rhombohedral InAl2BAs4 [No. 160] by MACE-MPA-0 (machine-learned potential) => volume of the unit cell (hexagonal axes, 24 atoms) 545.3 Å³
monoclinic In8Ga24BiP31 [No. 8] by r2SCANh => unit-cell volume (128 atoms) 2781 Å³
K2ZnSe2 [Ibam] by DFT (r2SCAN) => unit cell volume 588.0 Å³, number of atoms in the cell 20, volume per atom 29.40 Å³
cubic Ni3Si [No. 225] by hybrid DFT (HSE06) => cell volume (Z = 4) 167.4 Å³, volume per atom 10.46 Å³
ZrPdLi [Fmm2] by SG4 => volume of the unit cell 199.6 Å³, number of formula units Z 4, volume per atom 16.64 Å³
hexagonal WMoN2 [No. 194] by DFT (LDA) => cell volume (8 atoms) 77.87 Å³
orthorhombic AcPd [No. 63] by r2SCAN+rVV10 => unit cell volume 222.2 Å³, number of formula units Z 4
Au3SnSb2 [Fmmm] by r2SCAN-L => cell volume 571.1 Å³, number of formula units Z 4
Li7W5O16 [P1] by r2SCAN+U => unit-cell volume (28 atoms) 299.3 Å³
monoclinic OsRuAl4 [No. 12] by PET-MAD-S 1.6+D3(BJ) (machine-learned potential) => unit cell volume 163.3 Å³, number of atoms in the cell 12
tetragonal SrHfSb [No. 139] by SG4 => unit cell volume 340.8 Å³, number of formula units Z 4
Sr2ZnP2 [Cmc21] by HSEsol => cell volume V (Z = 4) 491.4 Å³, volume per atom 24.57 Å³
Ti4MoC5 [I4/m] by DFT (r2SCAN) => unit cell volume 202.2 Å³, number of formula units Z 2
orthorhombic Ca2PbO4 [No. 55] by DFT (r2SCAN) => cell volume V (Z = 2) 194.7 Å³
YbHO2 [P21/m] by mBEEF => cell volume V (8 atoms) 82.14 Å³, volume per atom 10.27 Å³
ZnAuInO4 [R3m] by DFT (PBEsol) => unit cell volume (hexagonal axes, Z = 3) 271.9 Å³